DFT results

RbPH2S4 (space group Fdd2) / r2SCAN+rVV10 / D_calc 2.17 g/cm^3 / signed distance to the hull of all other phases (positive above) 37 meV per atom / crystal binding energy relative to isolated atoms 3.21 eV atom⁻¹
tetragonal aluminum gallium phosphide AlGaP₂ (space group No. 115) / PBE+D3(BJ) / direction-averaged hole mass mh (harmonic mean) 0.285 mₑ
monoclinic lanthanum magnesium zirconium oxide La₂MgZrO₆ (space group No. 11) / r²SCAN / ε_inf 4.38 / min. optical phonon freq. (Γ point) 90 cm-1 / wavenumber of the highest vibrational mode at the Brillouin zone center with TO–LO splitting 723 cm-1 / mean wavenumber of the polar vibrational modes 173 cm-1
Ca2CrSnO6 (space group P21/c) / PBE / maximum atomic magnetic moment μ_max 1.68 Bohr magnetons / μ_0M_s 0.20 T / absolute value of the spin polarization at EF 100 % / E(lowest non-FM order) − E(FM) 23 meV per magnetic atom
rhombohedral intermetallic Ta₂CuBe₃ (space group No. 166) / r²SCAN (remark: the magnetic order is undecided) / total magnetic moment per atom 0.00 μB/atom
chalcopyrite copper indium disulfide (space group No. 122) / DD-r2SCANH with spin-orbit coupling / offset of the lowest direct gap above the band gap computed with DD-r²SCANH 0.00 eV
tetragonal intermetallic TiRhIrAl (space group No. 99) / PBEsol / mean atomic volume 14.0 Å3/atom
tetragonal CuBS₂ (space group No. 115) / r²SCAN / D_calc 4.08 g/cm^3 / crystal binding energy relative to isolated atoms 4.35 eV atom⁻¹
Hf3Ni4Ge2Si2 (space group Immm) / PBE / largest local magnetic moment (spin contribution) 0.000 Bohr magnetons
2H-silver gallate (space group No. 194) / WC / calculated lowest direct band-gap energy E_dir 1.804 eV; vs measured: AgGaO2 (β, cristobalite structure, Pna21): band gap = 2.18 eV
monoclinic PbBeGeO₄ (space group No. 8) / r²SCAN / bulk modulus B0 82 GPa
ScZrSb (space group I4/mmm) / r²SCAN / D_calc 6.19 g/cm^3 / crystal binding energy relative to isolated atoms 4.92 eV atom⁻¹ / N(EF) 1.08 per eV per atom
monoclinic iron hafnium oxide Fe₂Hf₅O₁₃ (space group No. 8) / PBE / D_calc 7.31 g/cm^3 / signed distance to the hull of all other phases (positive above) 72 meV per atom / crystal binding energy relative to isolated atoms 6.97 eV atom⁻¹
IBr3Cl2 (space group C2/c) / rev-vdW-DF2 / mean atomic volume 35.0 Å3/atom
C15 KBi₂ / PBE / E_f -0.30 eV atom⁻¹
monoclinic V(OH)F (space group No. 9) / r²SCAN / largest altermagnetic band splitting 0.33 eV / mean altermagnetic band splitting 0.075 eV / energy of the lowest non-altermagnetic order relative to the lowest altermagnetic order 15.5 meV per magnetic atom
trigonal AlSiCN (space group No. 156) / r2SCAN, of the electrons alone, at long wavelengths / linear birefringence 0.004 / refractive index (RI) 2.310
tetragonal intermetallic Ti₂RuAl (space group No. 123), at the lattice parameters of Ti₂RuCu / r²SCAN / electron-phonon resistivity at 300 K 41.3 μΩ cm
orthorhombic scandium chromium iron silicide ScCrFeSi₂ (space group No. 67), double counting: fixed, kelvin: 600 / PBEsol+DMFT at 600 K with a fixed double counting, paramagnetic / charge gap of the paramagnetic DMFT solution 0.0 eV / long-lived local magnetic moment (DMFT) 1.8 Bohr magnetons / DMFT instantaneous local magnetic moment 2.61 Bohr magnetons
Mg2Ni3B (space group R-3m), on the lattice of Mg2Ni3P / PBEsol / D(E) averaged from about 0.2 eV below to about 0.2 eV above EF 0.533 states/eV per atom / direction-averaged Drude plasma frequency 3.638 eV / ħω_p,ab 2.868 eV / Drude ħω_p (c-axis component) 4.822 eV / ⟨ρλ⟩ (orientational average) 14.04 10⁻¹⁶ Ω m² / basal-plane resistivity scaling figure of merit (ρ0λ) 21.00 10⁻¹⁶ Ω m²
hexagonal sodium vanadium antimonide NaVSb₂ (space group No. 187) / r2SCAN+rVV10 / E_f -0.28 eV atom⁻¹
hexagonal cesium tantalum telluride CsTaTe₃ (space group No. 194) / r²SCAN / mean atomic volume 37.4 Å3/atom
tetragonal dilithium cyanamide (space group No. 139), -1.5% equibiaxial strain in (001) / LDA / effective mass of electrons 0.68 mₑ
Tl4PbO3 (space group R3m) / r²SCAN / D_calc 9.68 g/cm^3 / signed distance to the hull of all other phases (positive above) 82 meV per atom